Computed values

ordered Li0.5Na0.5Ta0.5Nb0.5Se3 in Cm, superlattice period 1 + 1 | r²SCAN | ΔEf: -0.8 eV atom⁻¹
Sr2AuGe in Amm2 | GGA-PBEsol | ΔEf: -0.6 eV atom⁻¹
HfZr2Pt3Zn3 in Amm2 | PET-OMAD-S (machine-learned potential) | ΔEf: -0.8 eV atom⁻¹
InB3N4 in Amm2 | r²SCAN (remark: doubtful) | ΔEf: -0.5 eV atom⁻¹
Zr3Ni6Al2 in Im-3m | r²SCAN | ΔEf: -0.6 eV atom⁻¹
ZnInVCl6 in C2 | r2SCAN+U+rVV10 | ΔEf: -1.3 eV atom⁻¹
Cs3BaGe2Cl9 in P-3m1 | r2SCAN+rVV10 | ΔEf: -1.9 eV atom⁻¹
Ti2Nb4Ni9 in Cm | MACE-MPA-0 (machine-learned potential) | ΔEf: -0.2 eV atom⁻¹
VCr5Mn6 in Cmmm | r²SCAN | ΔEf: 0.0 eV atom⁻¹
ordered In0.25Al0.75Se in P6_3mc | PET-MAD-S 1.6+D3(BJ) (machine-learned potential) | ΔEf: -0.8 eV atom⁻¹
C10H15N3O8 in P1 | r2SCAN+rVV10 | ΔEf: -0.6 eV atom⁻¹
BaSnO2 in Pmmn | mBEEF (remark: doubtful: it includes the strain energy of another functional's geometry) | ΔEf: -2.1 eV atom⁻¹
RbAuSe2O8 in P-1 | GGA-PBEsol | ΔEf: -0.8 eV atom⁻¹
TcBe22 in Fd-3m | r²SCAN | ΔEf: -0.1 eV atom⁻¹
ordered AlP0.8As0.2 in I-4 | r²SCAN | ΔEf: -0.7 eV atom⁻¹
Ba2PuZrO6 in Fm-3m | r²SCAN | ΔEf: -3.4 eV atom⁻¹
CaZrPt2As2 in P6_3/mmc | r²SCAN | ΔEf: -1.1 eV atom⁻¹
Sr3Be2O5 in P2_1/c | r²SCAN | ΔEf: -3.0 eV atom⁻¹
ordered Mg0.25Zn0.25Cd0.5Te in Amm2 | GGA-PBEsol | ΔEf: -0.5 eV atom⁻¹
ZrPtAl5 in P4/mmm | r²SCAN | ΔEf: -0.7 eV atom⁻¹
Fe2GeO5 in P-1 | r2SCAN+U | ΔEf: -1.8 eV atom⁻¹
Ti5In2 in C2/m | rMS-RPBEl (remark: doubtful: it includes the strain energy of another functional's geometry) | ΔEf: -0.2 eV atom⁻¹
Na2AgPO4 in I-42m | GGA-PBEsol | ΔEf: -1.8 eV atom⁻¹
C4H6Cl2N2OV in P-1 | r2SCAN+rVV10 | ΔEf: -0.5 eV atom⁻¹
YScN2 in P4/mmm, superlattice period 3 + 3 | HSE | ΔEf: -2.0 eV atom⁻¹
TiCuZnSn in Pmmm | HSE | ΔEf: -0.2 eV atom⁻¹
ordered Mg0.5Hg0.5Te in Aem2 | SevenNet-0 (machine-learned potential) | ΔEf: -0.5 eV atom⁻¹
KZnCrTe3 in P2_1/m | r2SCAN+rVV10 | ΔEf: -0.7 eV atom⁻¹
(Al0.9375As0.0625)2O3 in R-3c, randomly substituted solid solution | r²SCAN (remark: The semilocal gap was 0.10 eV narrower at other k-points than at the end members' valleys, so the gap is too wide by about that) | ΔEf: -3.1 eV atom⁻¹
TaPt2 in Immm | WC | ΔEf: -0.8 eV atom⁻¹
MgZnCdSnSe4 in I-4 | r²SCAN | ΔEf: -0.7 eV atom⁻¹
HfW3N4 in Pm-3m | r²SCAN | ΔEf: -0.3 eV atom⁻¹